Calculations on MgIn₂P₁₂N₂₂ (Pm, no. 6) with HSE06 yield a cell volume V of 485.1 Å³ and a number of formula units Z of 1.

With r2SCAN, we obtain for CeY2O4Cl2 (I4/mmm) a cell volume (Z = 2) of 283.1 Å³ and a volume per atom of 15.73 Å³.

With PET-MAD-S 1.6 (machine-learned potential), we obtain for Ag3TiF7 (R3m) a unit cell volume (hexagonal axes) of 433.7 Å³, a number of formula units Z of 3 and a volume per atom of 13.14 Å³.

With r²SCAN+rVV10, we obtain for Tl2OsCl6 (I4/mmm) a unit cell volume of 454.9 Å³ and a number of atoms in the cell of 18.

With r2SCAN, we obtain for CaCdGe (P-62m, no. 189) a conventional cell volume of 207.4 Å³ and a number of atoms in the cell of 9.

Calculations on LaNi₂Sn₂ (P4/nmm, no. 129) with r2SCAN yield a unit cell volume (Z = 2) of 203.1 Å³.

With TM, we obtain for SrReF₆ (R-3m, no. 166) a conventional cell volume (hexagonal axes, Z = 3) of 321.2 Å³.

Calculations on Ca₂MgPd₂ (Immm, no. 71) with r2SCAN yield a volume of the unit cell of 226.4 Å³, a number of formula units Z of 2 and a volume per atom of 22.64 Å³.

With WC, we obtain for CoPtAs (F-43m) a cell volume of 178.5 Å³ and a number of atoms in the cell of 12.

With rev-vdW-DF2, we obtain for SnZnO₂ (R-3m, no. 166) a volume of the unit cell (hexagonal axes) of 370.5 Å³, a number of formula units Z of 6 and a volume per atom of 15.44 Å³.

Calculations on Ag5Sn (P-62m) with SG4 yield a unit cell volume (6 atoms) of 105.4 Å³.

With PBE, we obtain for TiMoGe₂Si₂ (F222, no. 22) a cell volume V (Z = 4) of 356.3 Å³.